Calculated properties

- tetragonal CoNb2 in I4/mcm: PBEsol+DMFT Sommerfeld coefficient γ 6.510 mJ/(mol K²)
- orthorhombic GaPdLaSi in Cmcm: PBEsol+DMFT Sommerfeld coefficient γ 4.820 mJ/(mol K²)
- Nb2Ag in Cmmm: PBEsol+DMFT Sommerfeld coefficient γ 8.157 mJ/(mol K²)
- orthorhombic Ta2TiGe6 in C222: PBEsol+DMFT Sommerfeld coefficient γ 5.283 mJ/(mol K²)
- orthorhombic PtNb in Amm2: PBEsol+DMFT Sommerfeld coefficient γ 5.264 mJ/(mol K²)
- TaZrCrRu in P4mm: PBEsol+DMFT Sommerfeld coefficient γ 11.452 mJ/(mol K²)
- tetragonal Fe8Ir in I4/mmm: PBEsol+DMFT Sommerfeld coefficient γ 64.737 mJ/(mol K²)
- CoNi4Al5 in P3m1, -2.4% biaxial strain in the (0001) plane: PBEsol+DMFT Sommerfeld coefficient γ 21.36 mJ/(mol K²)
- hexagonal manganese disilicide (MnSi2) in P6222: PBEsol+DMFT Sommerfeld coefficient γ 12.816 mJ/(mol K²)
- cubic CoRhHfSc (110) surface in F-43m, 11.2-Å-thick slab: PBEsol+DMFT Sommerfeld coefficient γ 6.888 mJ/(mol K²)
- tetragonal AuCuBa2O4 in P4/mmm: PBEsol+DMFT (remark: doubtful: the run may have ended in a false, metastable or unconverged electronic or spin state) Sommerfeld coefficient γ 24.000 mJ/(mol K²)
- Pd6SbTe2 in I4mm, +0.5% biaxial strain in the (001) plane: PBEsol+DMFT Sommerfeld coefficient γ 8.838 mJ/(mol K²)
- trigonal MoWSnS6 in P3m1: PBEsol+DMFT Sommerfeld coefficient γ 6.102 mJ/(mol K²)
- monoclinic TiGe in P21/m: PBEsol+DMFT Sommerfeld coefficient γ 2.654 mJ/(mol K²)
- orthorhombic Pt2Mo in Immm: PBEsol+DMFT Sommerfeld coefficient γ 4.710 mJ/(mol K²)
- orthorhombic Sn4Co in Ccce: PBEsol+DMFT Sommerfeld coefficient γ 5.630 mJ/(mol K²)